Within DFT-PBEsol, Ga2PSb [I-42d, #122] is found to have a unit cell volume of 382.3 Å³ and a number of formula units Z of 4. Within DFT-PBEsol, CuAu-ordered CuInS2 [P-4m2] is found to have a unit cell volume of 83.16 Å³, a number of atoms in the cell of 4 and a volume per atom of 20.79 Å³. Within MS1, K2MnI6 [Fm-3m, #225] is found to have a unit cell volume of 1483 Å³ and a number of formula units Z of 4. α-Sr3P2O8 was studied in MACE-MPA-0 (machine-learned potential), where its unit cell volume (hexagonal axes) equals 517.2 Å³, its number of formula units Z equals 3 and its volume per atom equals 13.26 Å³. Within DFT-r2SCAN, Sc4Mn4Si7 [I4/mmm, #139] is found to have a unit cell volume (60 atoms) of 897.0 Å³. Within DFT-r2SCAN, Cu15Au4Ge [P4/mmm, #123] is found to have a unit cell volume (20 atoms) of 258.0 Å³. NaBiF4 [R-3m, #166] was studied in DFT (LDA), where its unit cell volume (hexagonal axes) equals 252.6 Å³ and its number of formula units Z equals 3. Within vdW-DF3-opt2, ZrTiSe2Te2 [P2/m] is found to have a unit cell volume of 155.1 Å³, a number of atoms in the cell of 6 and a volume per atom of 25.84 Å³. Mg4NbS3O2 [Cm, #8] was studied in DFT-PBEsol, where its unit cell volume (20 atoms) equals 287.1 Å³. CuCrTe2 [R-3m] was studied in DFT-HSE06, where its unit cell volume (hexagonal axes, 12 atoms) equals 333.3 Å³. Cs2PbF8 [C2/m, #12] was studied in DFT-r2SCAN, where its unit cell volume (Z = 2) equals 626.6 Å³. Ca2Cu3InSn4 [P-4m2, #115] was studied in DFT-PBEsol, where its unit cell volume equals 219.1 Å³, its number of atoms in the cell equals 10 and its volume per atom equals 21.91 Å³.